[rev-vdW-DF2] SiHBr3·H2O (space group #1): total magnetic moment = 0.00 μB per formula unit